Simulation summary

r2SCAN+rVV10 predicts that a statistically disordered mixed crystal of GaTe0.75Se0.25 in P6_3/mmc, #194 has a mean nearest neighbour distances (Ga–Te) of 2.66 Å and a mean nearest neighbour distances (Ga–Se) of 2.49 Å. DFT-r2SCAN predicts that a statistically disordered mixed crystal of Hf0.1Zr0.9O2 in Pbca, #61 has a mean nearest neighbour distances (Hf–O) of 2.15 Å and a mean nearest neighbour distances (Zr–O) of 2.16 Å. r2SCAN+rVV10 predicts that a random alloy of ZnSnSb1.5P0.5 in I-42d has a mean nearest neighbour distances (Zn–Sb) of 2.63 Å, a mean nearest neighbour distances (Zn–P) of 2.40 Å, a mean nearest neighbour distances (Sn–Sb) of 2.81 Å and a mean nearest neighbour distances (Sn–P) of 2.58 Å. DFT-r2SCAN predicts that a statistically disordered mixed crystal of Ca2Ru0.5Sb1.5O7 in Fd-3m, #227 has a mean nearest neighbour distances (Ru–O) of 1.95 Å and a mean nearest neighbour distances (Sb–O) of 1.98 Å. DFT-r2SCAN predicts that a statistically disordered mixed crystal of Cu2Cd0.667Mg0.333SiSe4 in Pmn2_1, #31 has a mean nearest neighbour distances (Cd–Se) of 2.66 Å and a mean nearest neighbour distances (Mg–Se) of 2.60 Å. r2SCAN+rVV10 predicts that a statistically disordered mixed crystal of MoS0.229Se1.771 in R3m, #160 has a mean nearest neighbour distances (Mo–S) of 2.41 Å and a mean nearest neighbour distances (Mo–Se) of 2.53 Å. DFT-r2SCAN predicts that a statistically disordered mixed crystal of Ta2.875Ru0.125N5 in Cmcm, #63 has a mean nearest neighbour distances (Ta–N) of 2.09 Å and a mean nearest neighbour distances (Ru–N) of 2.06 Å.